Compound & Space group & System & Functional & Remark & Result \\
\hline
K$_2$ReBr$_2$Cl$_4$ & #12 & - & r2SCAN+rVV10 & - & electron effective mass m* 2.50 m_0 \\
Hf$_2$GeC & #123 & - & PET-OMAD-S (machine-learned potential) & - & volume 15.8 Å³ per atom \\
CaZn$_5$Al$_7$ & #44 & - & r2SCAN & - & Im ε$_{inter}$ at ħω = 0.5 eV 211; Im ε$_{inter}$ at ħω = 0.75 eV 125; Im ε$_{inter}$ at ħω = 1 eV 83; Im ε$_{inter}$ at ħω = 1.25 eV 59; Im ε$_{inter}$ at ħω = 1.5 eV 45; Im ε$_{inter}$ at ħω = 2 eV 26 \\
HgGaCl & P3m1 & - & TM & - & theoretical bandgap 0.84 eV \\
CdHgSe$_2$ & #156 & - & LC-ωPBE+SOC & - & theoretical maximum bandgap in the neighbourhood of the Fermi energy 4.745 eV; theoretical HOMO-LUMO gap 4.745 eV \\
Rb$_2$NiF$_5$ & #123 & point defect Ba$_{Rb}$, 1 in 8 & r2SCAN & doubtful & energy of substitution -4.09 eV \\
CuAl2-type AgIn$_2$ & - & -4.5% biaxial strain in the (110) plane, other dimensions held & PBEsol & - & DOS near E$_F$ (about ±0.2 eV) 0.358 states/eV per atom; elastic strain energy 44.03 meV/atom; mean biaxial stress (tension positive) -8.326 GPa \\
Nb$_3$Mn$_2$Fe & #123 & - & r2SCAN & - & μ_0M_s 0.15 T; electron spin polarisation at ε$_F$ 52 % \\
zinc-blende GaSb & #216 & V$_{Sb}$-Ga$_{Sb}$ pair & HSE06 & Ga_Sb–v_Sb(-3) can rearrange into a lower defect; the host may rearrange around Ga_Sb–v_Sb(-3); Ga_Sb–v_Sb can rearrange into a lower defect; v_Sb(-1) can rearrange into a lower defect; v_Sb can rearrange into a lower defect & complex binding energy (Fermi level at the conduction band minimum, > 0 is attractive) 0.11 eV \\
Pd$_8$In$_2$As & #123 & - & r2SCAN & - & elastic modulus c$_{11}$ 211 GPa; elastic modulus c$_{12}$ 135 GPa; elastic modulus c$_{13}$ 136 GPa; elastic modulus c$_{33}$ 208 GPa; elastic modulus c$_{44}$ 69.2 GPa; elastic modulus c$_{66}$ 73.6 GPa \\
Fe7Al & Fm-3m & - & PET-OMat-S (machine-learned potential) & - & volume 11.9 Å³ per atom \\
niocalite Ca$_7$NbSi$_4$O$_{17}$F & - & - & HSE06 & - & ε$_∞$ 2.87; real part of the refractive index 1.69; linear birefringence 0.017; reflectance R (hν < E$_g$) 0.066; electronic contribution to the polarizability 36.0 Å³ per formula unit \\